DFT results

compound  symmetry  theory  Voigt–Reuss–Hill shear modulus [GPa]  Hill Young's modulus EH [GPa]  elastic stiffness coefficient c11 [GPa]  elastic stiffness coefficient c12 [GPa]  elastic stiffness coefficient c13 [GPa]  elastic stiffness coefficient c33 [GPa]
TaW4Mo  P-3m1  MACE-MPA-0 (machine-learned potential)  132.9  352.6  504.5  241.4  263.9  502.3